At the GGA-PBEsol level, ScCu₂ (I4/mmm, no. 139) shows a unit cell volume (Z = 2) of 87.43 Å³. According to r2SCAN+rVV10, RbMn₂AsS (Cmmm, no. 65) has a cell volume V (Z = 4) of 469.8 Å³. According to r2SCAN+rVV10, NbCo₃ (Fmmm, no. 69) has a unit cell volume of 192.9 Å³, a number of atoms in the cell of 16 and a volume per atom of 12.05 Å³. At the r²SCAN level, Cs₄AuI₂Cl (P1̄, no. 2) shows a cell volume V (16 atoms) of 842.0 Å³. At the r²SCAN level, sodium triniobate (Pm3̄m, no. 221) shows a unit cell volume of 120.2 Å³ and a number of atoms in the cell of 12. According to r²SCAN, Ar4CsKTe (P-6m2) has a volume of the conventional unit cell (7 atoms) of 284.6 Å³ and a volume per atom of 40.66 Å³. At the GGA-PBEsol level, TaCoNi₂ (P4/mmm, no. 123) shows a cell volume V (Z = 1) of 47.04 Å³. According to r²SCAN, PuGe₃ (Pm3̄m, no. 221) (remark: not the ground state) has a conventional cell volume (4 atoms) of 77.48 Å³ and a volume per atom of 19.37 Å³.